Simulation summary

CuBS2 in I-42d, temperature: 600, bands: hse06, doping: 21; Boltzmann transport at a constant relaxation time (r2SCAN's bands fitted to HSE06's, with spin-orbit coupling); Seebeck coefficient at 600 K and an electron concentration of 10²¹ cm⁻³ in the constant relaxation time approximation -71 uV/K; inertial (conductivity) effective mass at 10²¹ electrons/cm³ and 600 K 0.50 mₑ; electron complexity factor at 600 K and n = 10²¹ cm⁻³ 3.8; doping-optimized n-type power factor at 600 K for a 10 fs scattering time 27.2 μW/(cm K²); n-type PF_max (best axis, 600 K, τ = 10 fs) 34.8 μW/(cm K²); n-type power factor anisotropy at 600 K (best-axis peak over worst-axis value at the same doping) 1.3